Ba3MoN4 (Pbca) (light: 405, lifetime: 1, gap: HSE06, bands: semilocal, electron mobility: 2, hole mobility: 2) was studied in a device simulation on DFT inputs (remark: with an input set by hand), where its electron mobility in the cell equals 2.0 cm² V⁻¹ s⁻¹ and its μh in the photovoltaic cell equals 2.0 cm² V⁻¹ s⁻¹.